DFT results

1. HfSiO4 in I41/amd, N on O's site next to P on Si's site: DFT (r2SCAN) metastable transition level (4+/3+) above E$_v$ -0.41 eV, metastable triple donor level (3+/2+) above E$_v$ -0.34 eV, metastable acceptor level (0/-) above E$_v$ 6.08 eV, metastable double acceptor level (-/2-) above E$_v$ 4.57 eV
2. InCrS$_3$, neutral missing sulfur atom (next to 1 Cr and 2 In) in a sheet, 20-atom supercell: HISS theoretical largest energy gap near the Fermi level 1.658 eV, theoretical energy separation between the highest filled and lowest empty states 1.658 eV, net magnetic moment of the simulation cell (spin only) 12 Bohr magnetons, largest local magnetic moment (spin contribution) 3.060 Bohr magnetons
3. cubic InGa$_7$Sb$_8$ in F$\bar{4}$3m: HSE06 with spin-orbit coupling valley splitting at the valence band maximum (HSE06) 0.000 meV, E$_g$^dir − E$_g$ (HSE06+SOC) 0.00 eV
4. Li2TaNbO6 in R3: DFT (r2SCAN) E$_{hull}$ 2 meV/atom, energy of cohesion 6.33 eV per atom, volumetric mass density 6.05 g/cm3, energy of formation including the spin-orbit interaction -2.868 eV per atom
5. Al5BiP4 in Pm: r2SCAN+rVV10 enthalpy of formation -0.53 eV per atom
6. orthorhombic MgRhZn in Amm2: DFT (r2SCAN) longest Zn–neighbour distance in the first coordination sphere 3.095 Å
7. YAgTeSe in P21: r2SCAN and r2SCAN+rVV10 optical dielectric constant 8.98, vibrational part of the static dielectric constant 8.49, index of refraction 3.00, birefringence 0.139, R (below E$_g$) 0.249, electronic polarizability α$_e$ 18.5 Å³ per formula unit
8. monoclinic Pd$_2$Pt$_2$Ge in Pm: hybrid DFT (HSE06) atomic volume 15.8 Å³ per atom